First-principles data

Cd3 Mg2 S2 Te3 (No. 119) was studied in HSE06, where its unit cell volume equals 608.7 Å³ and its number of formula units Z equals 2.

Br1 F3 Si1 (No. 39) was studied in rev-vdW-DF2, where its cell volume equals 430.0 Å³ and its number of atoms in the cell equals 20.

Within r²SCAN, Al2 Ca3 O9 Ti1 (No. 164) is found to have a unit cell volume (15 atoms) of 159.8 Å³.

FePt6Cu (I4/mmm) was studied in MACE-MPA-0 (machine-learned potential), where its cell volume (16 atoms) equals 237.9 Å³.

Be1 Bi1 F5 (No. 15) was studied in r²SCAN, where its unit cell volume equals 448.0 Å³ and its number of formula units Z equals 4.

Within BLYP, C1 Ni1 Si1 (No. 216) is found to have a unit cell volume of 138.8 Å³ and a number of formula units Z of 4.

calcium metavanadate (CaV2O6) (No. 12) was studied in PBE, where its cell volume V equals 282.0 Å³ and its number of formula units Z equals 2.

TaS2 (R-3m) was studied in rVV10, where its unit-cell volume (hexagonal axes, Z = 3) equals 183.0 Å³.

Within r2SCAN+rVV10, CuGaO2 (Pna21) is found to have a unit cell volume (Z = 4) of 187.0 Å³.

Within r²SCAN, Pb1 S3 Te2 Zn4 (No. 139) is found to have a volume of the unit cell of 433.5 Å³, a number of atoms in the cell of 20 and a volume per atom of 21.68 Å³.

GaIn2SbAs2 (I-4m2) was studied in PBE+D4, where its unit cell volume (12 atoms) equals 345.5 Å³.

Within PBEsol, Ni6AlSi (P4/mmm) is found to have a cell volume V of 85.00 Å³ and a number of formula units Z of 1.

Within SevenNet-0 (machine-learned potential), Rh1 Ta1 Ti2 (No. 40) is found to have a unit cell volume of 259.6 Å³ and a number of atoms in the cell of 16.

Within r2SCAN+U, Cu2 F8 Ta1 (No. 164) is found to have a volume of the unit cell of 145.3 Å³ and a number of formula units Z of 1.

B1 In1 P1 Sb1 (No. 156) was studied in PBEsol, where its unit cell volume (4 atoms) equals 85.87 Å³.

CuAlTi2O6 (R3) was studied in r2SCAN+D3(BJ)-ATM, where its volume of the conventional unit cell (hexagonal axes, 30 atoms) equals 291.3 Å³.

CsPt2Au (P63/mmc) was studied in r²SCAN, where its volume of the conventional unit cell (Z = 2) equals 232.9 Å³.

Within r²SCAN, lithium orthothioborate (Li3BS3) (No. 62) is found to have a volume of the unit cell (28 atoms) of 505.4 Å³.

Within r²SCAN, BaCa3Cu (Cmcm) is found to have a cell volume (20 atoms) of 794.0 Å³ and a volume per atom of 39.70 Å³.

Within PBEsol, C1 N1 Ta1 Zr1 (No. 123) is found to have a unit cell volume of 45.56 Å³ and a number of formula units Z of 1.

Mg1 Ru1 Si2 Sr2 (No. 129) was studied in r²SCAN, where its cell volume equals 286.6 Å³ and its number of atoms in the cell equals 12.

Mo3Ni (Cmmm) was studied in LDA, where its unit cell volume (Z = 2) equals 110.1 Å³.

cubic Sr2CaWO6 was studied in r²SCAN, where its unit cell volume equals 564.0 Å³ and its number of formula units Z equals 4.

Within r2SCAN+rVV10, Pb2InBr3Cl2 (I4cm) is found to have a unit cell volume (32 atoms) of 934.7 Å³ and a volume per atom of 29.21 Å³.

In3GaAlSb5 (Cm) was studied in PBE, where its unit cell volume equals 676.4 Å³ and its number of formula units Z equals 2.

C4 Hf1 Nb1 Si2 (No. 156) was studied in optB88-vdW, where its volume of the unit cell (Z = 1) equals 102.7 Å³.

Within SevenNet-l3i5 (machine-learned potential), Cu2PBr (R3m) is found to have a unit cell volume (hexagonal axes) of 244.2 Å³ and a number of atoms in the cell of 12.

Au1 In1 Ni2 Sn4 (No. 164) was studied in HSE06, where its unit cell volume (8 atoms) equals 164.7 Å³.

Bi2 Ge1 S2 Te2 (No. 160) was studied in rVV10, where its unit cell volume (hexagonal axes) equals 609.1 Å³, its number of atoms in the cell equals 21 and its volume per atom equals 29.01 Å³.

Within r2SCAN+rVV10, Br8 Eu1 Ga2 (No. 12) is found to have a cell volume V (Z = 2) of 740.5 Å³.

Au5 Rb1 (No. 191) was studied in MACE-MPA-0 (machine-learned potential), where its unit cell volume equals 137.4 Å³ and its number of formula units Z equals 1.

Within BLYP+D3(BJ), ordered MgTe0.5Se0.5 (No. 123) is found to have a unit cell volume (4 atoms) of 90.58 Å³.